Crystal; Symmetry; Theory; Result
Be2 O7 Si1 Y2; C2/c; r²SCAN; formation energy -3.34 eV per atom
Ca2 Sr5; C2/m; r²SCAN; density 2.34 g/cm³
Mo1 O4 W1; P1̄; HSE06; theoretical band gap 0.00 eV
Ge7 Sn1 Te8; R3m; r²SCAN+rVV10 and r²SCAN; "largest shear thickness coupling k2 25.6 %; largest clamped film e31f 3.07 C/m²; largest harvesting figure 8.5 GPa"